Computed values

barium hafnium fluoride BaHfF6 (Cmme), F-site vacancy, Wyckoff position 16o (0.19, 0.13, 0.75)
functional: r2SCAN with HSE06 band edges
remark: further charges may be stable
zero-phonon line (ZPL) for hole capture at q = 0: 8.13 eV
Franck–Condon relaxation energy on hole trapping by the 0 charge state: 2.72 eV
emission peak energy for radiative hole capture in charge state 0: 5.41 eV
300 K emission peak width (FWHM) for capture of a VBM hole by the 0 charge state: 0.93 eV

As2Ga3Sb (I222)
functional: r2SCAN+rVV10
theoretical E_g: 0.74 eV

Rb3Ta(O2)4 (I-42m)
functional: r2SCAN shifted to the HSE06 gap
direct-transition absorption onset at α = 1 × 10⁴ cm⁻¹: 5.74 eV
theoretical absorption edge offset above E_g: 0.28 eV
direct-transition absorption onset at α = 10 × 10⁴ cm⁻¹: 6.02 eV
direct absorption coefficient at 589 nm: 0.00 per μm
ideal solar cell efficiency for a 0.5 μm thick absorber with direct absorption only: 0.0 %

beta-Ga2O3 (C2/m), complex formed by Al on the Ga site and a Ga self-interstitial
functional: PBE0
(+/3+) charge transition level above the VBM: 4.02 eV

Y2ScGa6 intermetallic (P6/mmm)
functional: r²SCAN
reflectance (λ = 450 nm): 45 %
reflectance (λ = 550 nm): 48 %
reflectance (λ = 633 nm): 49 %
reflectance (λ = 650 nm): 50 %

KO13P4Ta (P212121)
functional: r²SCAN
E_above_hull: 0.0 meV atom⁻¹
cohesive energy: 5.62 eV per atom
crystal density: 3.41 g/cc
formation energy per atom including spin-orbit coupling: -2.495 eV per atom

C12H7N2O7Pr (Cc)
functional: r2SCAN+rVV10
C11: 80.2 GPa
C12: 32.1 GPa
C13: 26.9 GPa
C22: 80.6 GPa
C23: 26.9 GPa
C33: 32.3 GPa

SrO(100) [Fm-3m]/Bi2O2Te(112) [I4/mmm] stack
functional: r2SCAN+rVV10
work of interfacial separation: 0.84 J m⁻²
shortest film–substrate distance: 2.24 angstrom
interface dipole: -1.72 eV